At the r²SCAN+rVV10 level, Al0.68Ti0.2Si0.12O1.66 glass (remark: a learned potential made the glass; this method failed its lab check; its conductivities tend to be low) shows a vibrational thermal conductivity at 100 K in the Allen–Feldman model of 0.523 W/m-K, a vibrational thermal conductivity at 150 K in the Allen–Feldman model of 0.816 W/m-K, a vibrational thermal conductivity at 200 K in the Allen–Feldman model of 1.04 W/m-K, a vibrational thermal conductivity at 250 K in the Allen–Feldman model of 1.21 W/m-K, a vibrational thermal conductivity at 400 K in the Allen–Feldman model of 1.48 W/m-K and a vibrational thermal conductivity at 500 K in the Allen–Feldman model of 1.57 W/m-K.

At the r²SCAN+rVV10 level, As0.11Te0.5Se0.39 glass (remark: a learned potential made the glass; this method failed its lab check; its conductivities tend to be low) shows a vibrational thermal conductivity at 100 K in the Allen–Feldman model of 0.131 W/m-K, a vibrational thermal conductivity at 150 K in the Allen–Feldman model of 0.136 W/m-K, a vibrational thermal conductivity at 200 K in the Allen–Feldman model of 0.138 W/m-K, a vibrational thermal conductivity at 250 K in the Allen–Feldman model of 0.139 W/m-K, a vibrational thermal conductivity at 400 K in the Allen–Feldman model of 0.140 W/m-K and a vibrational thermal conductivity at 500 K in the Allen–Feldman model of 0.140 W/m-K.